DFT results

1. La7Ga3N2 [Cmmm]: DFT-r2SCAN electrons per atom (filled shells, La 5d) 1.9, band centre from the Fermi level (filled shells, La 5d) -1.68 eV, electrons per atom (filled shells, La 4f) 0.2, band centre from the Fermi level (filled shells, La 4f) -1.74 eV, electrons per atom (filled shells, Ga 4s) 1.3, band centre from the Fermi level (filled shells, Ga 4s) -5.60 eV
2. V4Al5 [C2/m, monoclinic], (11-2) slab: DFT-r2SCAN work function 4.32 eV
3. Sc4ZrO [C2/c, monoclinic], (10-1) slab: DFT-r2SCAN work function 3.19 eV
4. C15 Laves phase CeMg2 [Fd-3m]: DFT-r2SCAN interband ε2 (3 eV) 8.3, interband ε2 (5 eV) 7.8
5. orthorhombic SiS2, Al_Si, in the growth that favours it most: r2SCAN+rVV10 with HSE06 band edges formation energy with Fermi level at valence band top (charge +1) 1.93 eV, formation energy with Fermi level at valence band top (charge 0) 1.18 eV, formation energy with Fermi level at valence band top (charge -1) 2.18 eV
6. BaSe2O5 [P2_1/c, monoclinic]: DFT-r2SCAN strongest infrared line 780 cm-1, strongest infrared line's intensity 688 km/mol, total infrared intensity 3779 km/mol, highest polar longitudinal frequency 875 cm-1
7. Sr3Al2O6 [I4/mmm, tetragonal]: DFT-r2SCAN bulk modulus 134 GPa
8. a-ITO (Sn:In = 59:41): r2SCAN+rVV10 (remark: a learned potential made the glass) electronic dielectric constant 4.33, static dielectric constant 15.1
9. SrCaS2 [P4/mmm, tetragonal]: r2SCAN+rVV10 electron mass (in the ab plane) 0.42 m_e, electron mass (along c) 0.43 m_e
10. Ba4Ag2O [P2_1/m, monoclinic]: DFT-r2SCAN resistivity times mean free path along worst axis 73.1 ×10⁻¹⁶ Ω m²
11. KLuO2 [R3m, rhombohedral]: WC theoretical band gap 3.56 eV
12. Kr [Fm-3m, cubic], at 4 GPa: HSE06+BSE binding energy of the lowest direct exciton 0.971 eV, energy of the lowest bright exciton 8.052 eV, refractive index at 589 nm with excitons 1.687 [measured: Kr (fcc, Fm-3m) at ambient pressure: exciton binding energy 1.53 eV (Wannier series Rydberg, fitted for n >= 2); Kr (solid, Fm-3m) at ambient pressure: refractive index 1.346 (at 546.1 nm, solid at the triple point)]